First-principles data

r2SCAN+U run on Ba2MnF6 (I4/mmm, no. 139) finished: total spin moment = 0.00 μB/formula unit
DFT-PBEsol run on Ba2Mn2Bi2O (P63/mmc) (remark: not the ground state) finished: total spin moment = 9.65 μB/formula unit
DFT-HSE06 run on Ag16Ga8B8Se31S (P1, no. 1) finished: total spin moment = 0.00 μB/formula unit
DFT-r2SCAN run on SrLaAl4 (R-3m, no. 166) finished: total spin moment = 0.00 μB/formula unit
r2SCAN+U run on Sr9FeO10 (C2/m, no. 12) finished: total spin moment = 0.00 μB/formula unit
r2SCAN+rVV10 run on Si2N2ICl (P21, no. 4) finished: total spin moment = 0.00 μB/formula unit
r2SCAN+U run on NbV3O8 (P2/m) (remark: the magnetic order is undecided) finished: total spin moment = 4.00 μB/formula unit
DFT-r2SCAN run on RbLaTc2O6 (Pmma, no. 51) finished: total spin moment = 0.00 μB/formula unit
DFT-r2SCAN run on K4Sc3RuO8 (R-3m, no. 166) finished: total spin moment = 0.00 μB/formula unit
DFT-r2SCAN run on half-Heusler YPdSb finished: total spin moment = 0.00 μB/formula unit
r2SCAN+U run on KSrMnO4 (P212121, no. 19) (remark: the magnetic order is undecided) finished: total spin moment = 2.00 μB/formula unit
PBE+U run on Na2CrFeO4 (Imma) finished: total spin moment = 0.00 μB/formula unit
DFT-r2SCAN run on La2W3O12 (C2/c, no. 15) finished: total spin moment = 0.00 μB/formula unit
DFT-r2SCAN run on BaThI6 (C2, no. 5) finished: total spin moment = 0.00 μB/formula unit
DFT-r2SCAN run on SrCu3O3 (I-4m2, no. 119) finished: total spin moment = 0.00 μB/formula unit
r2SCAN+rVV10 run on EuAu2Cl8 (I422) finished: total spin moment = 0.00 μB/formula unit